Formula, Symmetry, Functional, Share of the lattice thermal conductivity that is tunnelling between modes in r2SCAN at 300 K [%], Ratio of the best direction's lattice thermal conductivity to the worst's at 300 K by the Boltzmann equation in r2SCAN, Lattice thermal conductivity in its worst direction at 300 K by the Boltzmann equation in r2SCAN [W/(m K)], "Mean width of the phonons, as a share of their frequency, in r2SCAN at 300 K [%]", Mean lattice thermal conductivity at 300 K by the Boltzmann equation in r2SCAN [W/(m K)]
AgCsIn₂Te₄, "C2/c, monoclinic", Boltzmann equation in r²SCAN, 41, 1.87, 0.22, 4.1, 0.33